Computed values

- SbPO4 (P2_1/m, no. 11), Sn atom occupying a Sb lattice site: HSE (+/0) thermodynamic transition level above the valence band edge 1.75 eV, (+/0) thermodynamic transition level below the conduction band edge 3.71 eV, (0/-) thermodynamic transition level above the valence band edge 1.99 eV, (0/-) thermodynamic transition level below the conduction band edge 3.47 eV